Computed values

[r2SCAN+rVV10] Sc2Ti2Sn2N(001) surface (I4/mmm), 22.1 Å thick film (remark: doubtful: it includes the strain energy of another functional's geometry): surface energy = 0.90 J/m^2
[HISS] CuGeO3(010) surface (P21/c), 13.5 Å thick film (remark: doubtful: it includes the strain energy of another functional's geometry): surface energy = 1.33 J/m^2
[DFT-r2SCAN] Ga2Sn2Bi (I4/mmm), (101) surface, 11.2 Å film: surface energy = 0.33 J/m^2
[DFT-r2SCAN] Mn3FeSi4 (R3), (11-23) surface: surface energy = 1.90 J/m^2
[DFT-r2SCAN] CaRhSi2(131) surface (Cmcm): surface energy = 1.10 J/m^2
[DFT-r2SCAN] Ca2Pd2Ge(011) surface (Fdd2): surface energy = 0.99 J/m^2
[SCAN+rVV10] YSO(110) surface (Cmce), 5.1 Å thick film (remark: doubtful: it includes the strain energy of another functional's geometry): surface energy = 1.31 J/m^2
[DFT-r2SCAN] NbAl(100) surface (Cmmm): surface energy = 2.08 J/m^2
[DFT-r2SCAN] NiAs2O6(2-1-12) surface (P-31m): surface energy = 1.18 J/m^2
[r2SCAN+rVV10] InTe5(11-2) surface (Cm): surface energy = 0.29 J/m^2
[MACE-MPA-0 (machine-learned potential)] CaYSeS (R3m), (11-20) surface, 4.0 Å film: surface energy = 0.63 J/m^2
[DFT-r2SCAN] Cs2MgTiMo4O16(10-1) surface (P-1) (remark: may be polar): surface energy = 0.34 J/m^2